SrNi2S3 (space group P41212) by r²SCAN shifted to the HSE06 gap => static refractive index n(0) 2.65, ε_inf 7.04, refractive index n (λ = 589 nm) 2.95, long-wavelength Δn 0.330, 589 nm birefringence 0.504, direct absorption onset at α = 1 μm⁻¹ 2.50 eV